Calculated properties

Within r2SCAN, Co2GeS4 (Pmn21, #31) is found to have a density ρ of 3.71 g/cc, a formation energy with respect to competing phases of 37 meV per atom and an E_coh of 4.04 eV atom⁻¹. Ta4NbMo7 (I4/mmm, #139) was studied in r2SCAN, where its density ρ equals 12.52 g/cc, its average nearest-neighbor distance ⟨dNN⟩ equals 2.768 Å, its unit-cell parameter a equals 4.530 Å, its lattice parameter c equals 19.25 Å, its mean nearest-neighbour (NN) distance of molybdenum for a coordination number of 8 equals 2.773 Å and its mean nearest-neighbour (NN) distance of niobium for a coordination number of 8 equals 2.759 Å. Within r2SCAN, Sr2Lu2O5 (Pbam, #55) is found to have a density ρ of 7.46 g/cc, a formation energy with respect to competing phases of 59 meV per atom and an E_coh of 6.37 eV atom⁻¹. Within r2SCAN, Ce3MnC3 (Cmcm, #63) is found to have a density ρ of 7.29 g/cc, a formation energy with respect to competing phases of 26 meV per atom, an E_coh of 5.71 eV atom⁻¹ and a DOS at the Fermi level of 0.73 per eV per atom. Within r2SCAN+rVV10, amorphous Hf18.8Si8.1Nb5.5O67.6 (remark: a learned potential made the glass) is found to have a density ρ of 6.527 g/cc, an elastic modulus (E) of 101.103 GPa, a mean cationic coordination number ⟨CN⟩ of 5.513, an average bond length d_avg of 1.983 Å and an energy of formation of -3.343 eV atom⁻¹. amorphous tungsten-silicon-nitrogen (77 at.% W, 5 at.% Si and 18 at.% N) was studied in r2SCAN (remark: a learned potential made the glass; some cells are partly ordered), where its density ρ equals 16.6 g/cc. Mg5VO6 (P-3m1) was studied in r2SCAN, where its density ρ equals 3.96 g/cc, its formation energy with respect to competing phases equals 6 meV per atom and its E_coh equals 5.37 eV atom⁻¹. Within PBEsol, SrScO (P2/m, #10) is found to have a density ρ of 3.24 g/cc and a DOS at the Fermi level of 0.70 per eV per atom.